crystal  space group  functional  relative change in magnetic moment per unit volumetric strain, (dM/M)/(dV/V)  bulk modulus B [GPa]
C15 GdMg2  -  r2SCAN  0.06  42.2
Ag3CrSe4  P-43m  r2SCAN+rVV10  -0.36  22.5
Y5Mg4Hf  P4/mmm  r2SCAN  -0.18  46.6
Co2Rh  C2/m  r2SCAN  0.59  209